Simulation summary

| compound | space group | method | remark | result |
|---|---|---|---|---|
| LuRb2F4 | I4/mmm | r²SCAN+rVV10 | - | unit cell volume 379.7 Å³; number of atoms in the cell 14 |
| AlInAu2Te4 | I-42m | GGA-PBEsol | - | cell volume (16 atoms) 496.9 Å³ |
| chalcopyrite NaPN2 | I-42d | GAM | - | volume of the conventional unit cell 175.7 Å³; number of atoms in the cell 16 |
| NbCr2TiO8 | Cmmm | PET-OMat-S (machine-learned potential) | - | cell volume V (24 atoms) 262.0 Å³ |
| Ta5Rh | Cmmm | r²SCAN | - | unit-cell volume (12 atoms) 206.0 Å³ |
| carbon monoxide (CO) | Pnma | r²SCAN+D3(BJ) | doubtful: two programs disagree under rVV10 | cell volume (Z = 4) 166.6 Å³ |
| MoNbHf4N6 | Amm2 | GGA-PBEsol | - | volume of the unit cell 263.0 Å³; number of formula units Z 2 |
| Nb2MnRu3 | P4/mmm | GGA-PBEsol | - | cell volume (Z = 1) 88.64 Å³; volume per atom 14.77 Å³ |
| BiAg2Ba2Sb | P-6m2 | GGA-PBE | - | unit cell volume (6 atoms) 199.2 Å³ |
| ordered Ga0.2Al0.8Sb | R3m | LDA | - | cell volume (hexagonal axes, 30 atoms) 848.0 Å³; volume per atom 28.27 Å³ |
| Zn2RhV5 | P-4m2 | r²SCAN+SOC | - | unit cell volume (Z = 1) 105.5 Å³ |
| CdCu2SiTe2Se2 | C2 | r²SCAN+rVV10 | - | unit-cell volume 395.5 Å³; number of formula units Z 2 |
| V2FeN3 | P-6m2 | GGA-PBEsol | - | cell volume V (Z = 1) 49.68 Å³ |
| HfPbNa2Se4 | P2/m | SCAN+rVV10 | - | cell volume 198.7 Å³; number of atoms in the cell 8; volume per atom 24.84 Å³ |
| PdSrAs | P-6m2 | AM05 | - | volume of the conventional unit cell (3 atoms) 69.38 Å³ |
| NaFe2Cl8 | C2/m | r²SCAN+U+rVV10 | - | unit-cell volume 624.8 Å³; number of formula units Z 2 |
| CrGdB4 | Pbam | r²SCAN | - | conventional cell volume (24 atoms) 240.2 Å³ |
| Ti2Al | Cmcm | r²SCAN | - | volume of the conventional unit cell (12 atoms) 197.7 Å³ |
| PuCdCsCl6 | Imma | r²SCAN+U | - | cell volume 1348 Å³; number of formula units Z 4; volume per atom 37.45 Å³ |
| Pt7Te | Fm-3m | r²SCAN | - | volume of the unit cell 515.0 Å³; number of formula units Z 4 |
| ThTeF2 | Pmmn | GGA-PBEsol | - | unit cell volume (Z = 2) 151.5 Å³ |
| AlIr4Ta3 | P4/mmm | r²SCAN | - | cell volume 121.8 Å³; number of formula units Z 1 |
| CdNi5As | P4/mmm | GGA-PBEsol | - | cell volume (Z = 1) 88.46 Å³ |
| CoAsTe | P2_13 | r²SCAN | - | cell volume V (Z = 4) 214.8 Å³ |
| Zn2PtPd8 | C2/m | r²SCAN | - | unit cell volume (22 atoms) 322.3 Å³ |
| AlZnPt4Li2 | P4/mmm | r²SCAN | - | volume of the conventional unit cell 106.3 Å³; number of formula units Z 1 |
| Cd2ZnSe3 | Imm2 | r²SCAN+D3(BJ)-ATM | - | cell volume (Z = 2) 315.8 Å³ |
| Ga2Ta6Ge9As | C2 | LDA | - | volume of the conventional unit cell (Z = 4) 1112 Å³ |
| TaMnRh2 | P4/mmm | PET-OMat-S (machine-learned potential) | - | conventional cell volume (4 atoms) 58.38 Å³ |
| PbHg3S4 | Pm-3m | PET-OMat-S (machine-learned potential) | - | volume of the conventional unit cell 183.2 Å³; number of atoms in the cell 8 |
| Mg2P | P-3m1 | r²SCAN | - | unit cell volume 138.5 Å³; number of formula units Z 2 |
| nickel monosilicide (NiSi) | F-43m | GFN1-xTB (tight binding) | - | volume of the conventional unit cell 144.3 Å³; number of formula units Z 4 |